DFT results

DFT-r2SCAN predicts that La2Mn3Cu9P7 in No. 174 has an EFG V_zz (Mn) of -1.61 ×10²¹ V/m², a quadrupole asymmetry parameter for manganese of 0.39, a magnitude of the Mn quadrupole coupling constant of 12.9 MHz and a frequency of the uppermost Mn NQR line of 3.75 MHz.
r2SCAN+rVV10 with HSE06 band edges gives Tl(0001)/Ca-terminated orthorhombic perovskite-type CaZrO3(010) an n-SBH of 2.20 eV.
r2SCAN with spin–orbit coupling predicts that valence-band holes in rhombohedral CaUO4 has a peak relaxation-time-normalized power factor at room temperature of 32 ×10¹⁰ W/(m K² s), a peak relaxation-time-normalized power factor at 600 K of 35 ×10¹⁰ W/(m K² s) and a peak relaxation-time-normalized power factor at 900 K of 33 ×10¹⁰ W/(m K² s).
DFT-r2SCAN gives CsCl-type ZrZn a ΔH_f of -0.33 eV atom⁻¹.
r2SCAN with spin–orbit coupling predicts that Ba3Fe2HfO8 in No. 164 has an anisotropy constant K of -0.16 MJ/m³ and a magnetic anisotropy energy (MAE) of -0.11 meV per magnetic atom.
r2SCAN+rVV10 predicts that Immm RbO(011) on P42/mnm SnO2(100) has a work of separation of 0.654 J m-2, a minimum atom–atom distance between film and substrate of 2.74 Å and an interface dipole potential of -3.70 eV.
r2SCAN+rVV10 shifted to the HSE06 gap gives Fr2KScBr6 in No. 225 an E_onset (direct absorption, α = 10/μm) of 5.04 eV, an α at 589 nm (direct transitions only) of 0.00 per μm and a photovoltaic efficiency limit of a 0.5 μm film from direct optical transitions of 0.0 %.
DFT-HSE06 gives BiNiIn2O6 in No. 146 a maximum magnitude of the atomic-sphere moment μ(Ni) of 1.69 μ_B, a maximum magnitude of the atomic-sphere moment μ(O) of 0.14 μ_B and a maximum magnitude of the atomic-sphere moment μ(Bi) of 0.11 μ_B.
DFT-r2SCAN gives NaV2SbO8 in No. 12 an EFG V_zz (Na) of 0.76 ×10²¹ V/m², a quadrupole asymmetry parameter for sodium of 0.54, a magnitude of the Na quadrupole coupling constant of 1.90 MHz, a frequency of the uppermost Na NQR line of 0.995 MHz, an EFG V_zz (V) of 2.66 ×10²¹ V/m² and a quadrupole asymmetry parameter for vanadium of 0.87.
DFT-HSE06 gives LiScSeS in No. 160 a calculated band gap of 2.11 eV.
DFT-r2SCAN gives Sc4Rh2ZnGa in No. 166 a calculated band gap of 0.00 eV.
DFT-r2SCAN predicts that BaC2 in No. 15 has a clamped-ion dielectric permittivity ε(∞) of 3.37, an ionic dielectric constant ε_ion of 6.55, a refractive index n of 1.83, a n_max − n_min of 0.074, an optical reflectivity at photon energies below E_g of 0.087 and an electronic polarizability volume of 7.38 Å³ per formula unit.
DFT-r2SCAN predicts that SrTaP2O8 in No. 12 (+2% biaxial strain parallel to (001), zero out-of-plane strain) has a lowest ω_opt(Γ) (< 0 if imaginary) of 41.58 cm⁻¹.
r2SCAN+rVV10 and r2SCAN predicts that SrCuSbSe3 in No. 11 has a Fröhlich coupling constant α for electrons of 1.24, an electron polaron stabilization energy of 27 meV, a hole Fröhlich coupling constant of 3.15, a hole polaron stabilization energy of 70 meV and a mean LO phonon frequency ω_LO of 21 meV.
DFT-r2SCAN gives a HP-LaPdSn(10-10) slab (La termination above Pd) an electron work function of 2.71 eV.
r2SCAN+rVV10 predicts that a Ba4Sb2Te(120) slab in No. 55 (remark: may be polar) has a surface energy γ of 0.50 J m-2.